Calculated properties

| compound | symmetry | method | net magnetic moment [μB per formula unit] |
|---|---|---|---|
| Zr3TiTe2 | P4mm | optB86b-vdW | 0.00 |